Computed values

orthorhombic BaTb2O4 (Cmcm, no. 63) by HSE (remark: 4f levels left out) → calculated band gap 4.28 eV